First-principles data

Q: What does r2SCAN+rVV10 give for tetragonal GaSn2Bi [P4/mmm]?
A: The reflectivity at 450 nm is 79 %, the reflectivity at 550 nm is 79 %, the reflectivity at 633 nm is 81 % and the reflectivity at 650 nm is 82 %.

Q: What does r2SCAN give for Co4BP3 [Pm]?
A: The reflectivity at 450 nm is 45 %, the reflectivity at 550 nm is 50 %, the reflectivity at 633 nm is 50 % and the reflectivity at 650 nm is 50 %.

Q: What does r2SCAN give for tetragonal Ag3Zn [I4/mmm]?
A: The reflectivity at 450 nm is 56 %, the reflectivity at 550 nm is 93 %, the reflectivity at 633 nm is 95 % and the reflectivity at 650 nm is 95 %.

Q: What does r2SCAN+rVV10 give for monoclinic Ni2RhSe6 [C2/m]?
A: The reflectivity at 450 nm is 53 %, the reflectivity at 550 nm is 55 %, the reflectivity at 633 nm is 61 % and the reflectivity at 650 nm is 61 %.